First-principles data

SiC (P3m1), at 2.5 GPa; mBJ; hole effective mass (harmonic mean over directions) 0.577 m_e; vs experimental value: SiC (phase not stated) at ambient pressure: hole mass 1 m_e (mean value)